Simulation summary

At the r²SCAN level, TiTaCr (Amm2) shows an energy above the convex hull of 93 meV per atom, a cohesive energy (E_coh) of 5.29 eV atom⁻¹, an electronic density of states at the Fermi level N(EF) of 0.57 per eV per atom, an unenhanced Sommerfeld coefficient γ of 3.99 mJ/(mol K²), a D_calc of 9.95 g/cc and a formation energy with SOC of 0.087 eV atom⁻¹.

According to r²SCAN, Ag3 Pt1 Y4 (#123) has an energy above the convex hull of 19 meV per atom, a cohesive energy (E_coh) of 4.41 eV atom⁻¹, an electronic density of states at the Fermi level N(EF) of 0.62 per eV per atom, an unenhanced Sommerfeld coefficient γ of 11.60 mJ/(mol K²), a D_calc of 7.86 g/cc and a formation energy with SOC of -0.562 eV atom⁻¹.

At the r²SCAN level, Ba2 In6 Mg1 Ni1 (#166) shows an energy above the convex hull of 112 meV per atom, a cohesive energy (E_coh) of 2.86 eV atom⁻¹, an electronic density of states at the Fermi level N(EF) of 0.40 per eV per atom, an unenhanced Sommerfeld coefficient γ of 9.4 mJ/(mol K²) and a D_calc of 6.01 g/cc.

At the r²SCAN level, Zn5Ga4 (I4/mmm) shows an energy above the convex hull of 113 meV per atom, a cohesive energy (E_coh) of 1.97 eV atom⁻¹, an electronic density of states at the Fermi level N(EF) of 0.35 per eV per atom, an unenhanced Sommerfeld coefficient γ of 7.47 mJ/(mol K²) and a D_calc of 6.81 g/cc.

At the r²SCAN level, Fe6 Nb1 P4 (#187) shows an energy above the convex hull of 71 meV per atom, a cohesive energy (E_coh) of 4.76 eV atom⁻¹, an electronic density of states at the Fermi level N(EF) of 0.25 per eV per atom, an unenhanced Sommerfeld coefficient γ of 6.6 mJ/(mol K²) and a D_calc of 7.10 g/cc.

According to r²SCAN, Cu1 Ni1 Zn1 (#44) has an energy above the convex hull of 56 meV per atom, a cohesive energy (E_coh) of 3.45 eV atom⁻¹, an electronic density of states at the Fermi level N(EF) of 0.38 per eV per atom, an unenhanced Sommerfeld coefficient γ of 2.67 mJ/(mol K²) and a D_calc of 8.97 g/cc.

At the r2SCAN+rVV10 level, Bi2 Fe1 Gd6 (#189) shows an energy above the convex hull of 0.0 meV per atom, a cohesive energy (E_coh) of 4.54 eV atom⁻¹, an electronic density of states at the Fermi level N(EF) of 0.63 per eV per atom, an unenhanced Sommerfeld coefficient γ of 13.41 mJ/(mol K²), a D_calc of 9.15 g/cc and a formation energy with SOC of -0.556 eV atom⁻¹.

According to r²SCAN, Ni2 Si3 Zr1 (#139) has an energy above the convex hull of 0.0 meV per atom, a cohesive energy (E_coh) of 5.55 eV atom⁻¹, an electronic density of states at the Fermi level N(EF) of 0.33 per eV per atom, an unenhanced Sommerfeld coefficient γ of 4.62 mJ/(mol K²) and a D_calc of 5.81 g/cc.

At the r²SCAN level, Ca1 P1 Pt1 (#26) shows an energy above the convex hull of 0.0 meV per atom, a cohesive energy (E_coh) of 5.01 eV atom⁻¹, an electronic density of states at the Fermi level N(EF) of 0.05 per eV per atom, an unenhanced Sommerfeld coefficient γ of 0.36 mJ/(mol K²), a D_calc of 7.47 g/cc and a formation energy with SOC of -1.272 eV atom⁻¹.

According to r2SCAN+U, Cu2 F8 Rb1 Sn1 (#2) has an energy above the convex hull of 103 meV per atom, an electronic density of states at the Fermi level N(EF) of 0.28 per eV per atom, an unenhanced Sommerfeld coefficient γ of 7.9 mJ/(mol K²), a D_calc of 4.29 g/cc and a formation energy with SOC of -2.298 eV atom⁻¹.

At the r²SCAN level, Ag1 Sc5 (#8) shows an energy above the convex hull of 68 meV per atom, a cohesive energy (E_coh) of 3.86 eV atom⁻¹, an electronic density of states at the Fermi level N(EF) of 0.72 per eV per atom, an unenhanced Sommerfeld coefficient γ of 10.20 mJ/(mol K²) and a D_calc of 3.94 g/cc.

At the r2SCAN+rVV10 level, Ba2La3Te6 (C2/m) shows an energy above the convex hull of 49 meV per atom, a cohesive energy (E_coh) of 4.84 eV atom⁻¹, an electronic density of states at the Fermi level N(EF) of 0.34 per eV per atom, an unenhanced Sommerfeld coefficient γ of 8.7 mJ/(mol K²), a D_calc of 5.41 g/cc and a formation energy with SOC of -1.910 eV atom⁻¹.

According to r²SCAN, CmIr2 (Fd-3m) has an energy above the convex hull of 0.0 meV per atom, a cohesive energy (E_coh) of 6.78 eV atom⁻¹, an electronic density of states at the Fermi level N(EF) of 0.45 per eV per atom, an unenhanced Sommerfeld coefficient γ of 1.29 ×10⁻⁴ k_B/K per atom, a D_calc of 19.18 g/cc and a total magnetization of 6.99 μB per formula unit.

According to r²SCAN, ScRuAl5 (P4/mmm) has an energy above the convex hull of 41 meV per atom, a cohesive energy (E_coh) of 4.60 eV atom⁻¹, an electronic density of states at the Fermi level N(EF) of 0.35 per eV per atom, an unenhanced Sommerfeld coefficient γ of 5.74 mJ/(mol K²) and a D_calc of 3.93 g/cc.

At the r²SCAN level, Ca1 P1 Pt3 (#107) shows an energy above the convex hull of 20 meV per atom, a cohesive energy (E_coh) of 5.45 eV atom⁻¹, an electronic density of states at the Fermi level N(EF) of 0.67 per eV per atom, an unenhanced Sommerfeld coefficient γ of 7.85 mJ/(mol K²), a D_calc of 12.52 g/cc and a formation energy with SOC of -0.915 eV atom⁻¹.

At the r²SCAN level, Cu2 Hf1 Pt8 (#12) shows an energy above the convex hull of 59 meV per atom, a cohesive energy (E_coh) of 5.88 eV atom⁻¹, an electronic density of states at the Fermi level N(EF) of 0.73 per eV per atom, an unenhanced Sommerfeld coefficient γ of 18.8 mJ/(mol K²), a D_calc of 18.7 g/cc and a formation energy with SOC of -0.440 eV atom⁻¹.